First-principles data

Formula	Space group	Functional	Result
orthorhombic CTe₂	Pnma	r2SCAN+rVV10	cell volume V (12 atoms) 407.6 Å³; volume per atom 33.97 Å³
matlockite-type SrFBr	P4/nmm	revM06	unit cell volume (6 atoms) 132.6 Å³; volume per atom 22.11 Å³
cubic Ba₂MgIrO₆	Fm3̄m	HSE06 hybrid DFT	cell volume V 524.0 Å³; number of atoms in the cell 40
hexagonal SrMg₆Zn₄	P6̄m2	HSE06 hybrid DFT	volume of the unit cell (11 atoms) 240.1 Å³
cubic Lu₄PdGa₁₂	Im3̄m	r2SCAN meta-GGA	unit cell volume (34 atoms) 604.5 Å³
tetragonal TiWO₅	I4̄	r2SCAN+U	unit-cell volume (70 atoms) 891.8 Å³; volume per atom 12.74 Å³
tetragonal Mg₂NbAu₃	P4/mmm	PET-OMat-S (machine-learned potential)	conventional cell volume (6 atoms) 106.9 Å³
trigonal CrGe₄	P3̄m1	r2SCAN meta-GGA	unit cell volume 1670 Å³; number of formula units Z 16